Simulation summary

With r2SCAN, we obtain for a (110)-oriented CsCl-type TiCo surface (remark: on (110), with the saddle 0.58 eV below the gas) a dissociative adsorption barrier of gas-phase H2O (r2SCAN) of 0.00 eV.